At the LAK level, La3AlC (space group Pm-3m) shows a unit cell volume of 147.2 Å³ and a number of formula units Z of 1. According to r2SCAN, La3SbO3 (space group C2/m) has a unit cell volume of 622.2 Å³, a number of formula units Z of 4 and a volume per atom of 22.22 Å³. At the r2SCAN+rVV10 level, intermetallic BaPt2Bi2 (space group P2_1/m) shows a unit cell volume of 259.7 Å³ and a number of atoms in the cell of 10. According to r2SCAN, aluminum vanadium sulfide (AlV4S8) (space group F-43m) has a unit cell volume of 913.1 Å³ and a number of atoms in the cell of 52. At the r2SCAN+rVV10 level, vacancy-ordered double perovskite Cs2TeI6 shows a unit cell volume (36 atoms) of 1595 Å³. According to r2SCAN+rVV10, zirconium molybdenum nitride (ZrMoN2) (space group Pnma) has a unit cell volume (Z = 4) of 175.2 Å³. At the r2SCAN level, lithium calcium tin fluoride (Li2CaSnF8) (space group I-4) shows a unit cell volume of 269.5 Å³ and a number of formula units Z of 2. According to r2SCAN, intermetallic La2Rh2Zn (space group C2/c) has a unit cell volume (20 atoms) of 439.9 Å³. According to r2SCAN, ScHf3N4 (space group Cmmm) has a unit cell volume (Z = 2) of 183.8 Å³. At the PET-MAD-S 1.6 (machine-learned potential) level, CdZrF6 (space group P-31c) shows a unit cell volume of 250.0 Å³ and a number of formula units Z of 2. According to r2SCAN, Cu2RhO2F (space group Pnma) has a unit cell volume (Z = 4) of 295.7 Å³ and a volume per atom of 12.32 Å³. At the r2SCAN level, intermetallic Ba2Ag3Zn4Sn (space group P-4m2) shows a unit cell volume (Z = 1) of 237.4 Å³.